We ran SevenNet-l3i5 (machine-learned potential) on Ba<sub>2</sub>CaPbZr<sub>4</sub>O<sub>12</sub> (I4/mmm) and found that its highest zone-centre vibration of the computed cell is 812.0 cm⁻¹.
We ran PBE+D3(BJ) on I-AuBr (I4<sub>1</sub>/amd) and found that its highest zone-centre vibration of the computed cell is 237.0 cm⁻¹.
When MgMnF4 (P4/mmm) is calculated with PBE, the highest zone-centre vibration of the computed cell is 433.1 cm⁻¹ and the largest spin moment on one atom is 4.327 μB.
We ran MACE-MPA-0 (machine-learned potential) on La2YNbO7 (Ama2) and found that its highest zone-centre vibration of the computed cell is 802.8 cm⁻¹.